Computed values

We ran r2SCAN on the (01-12) surface of HfNi6Si4 (R-3m) (remark: on (01−12), N next to Si, H to Hf and Ni) and found that its r2SCAN dissociative adsorption energy of NH3 (adjacent fragments) is -0.87 eV.